Simulation summary

Compound & Space group & Theory & Remark & Result \\
\hline
YbCuSb & P63/mmc & DFT-r2SCAN & - & K$_0$ 63 GPa \\
AlHf$_2$N MAX phase & - & DFT-PBEsol & - & calculated band-gap energy 0.00 eV \\
orthorhombic Ta-W-Mn compound Ta$_3$WMn$_4$ & Pmmm & DFT-r2SCAN & - & E$_{form}$ -0.03 eV/atom \\
tetragonal Sr$_2$Y$_2$O$_5$ (strontium yttrium oxide) & P4/mmm & DFT-HSE06 & doubtful & hole conductivity effective mass (directional harmonic mean) 1.247 m₀ \\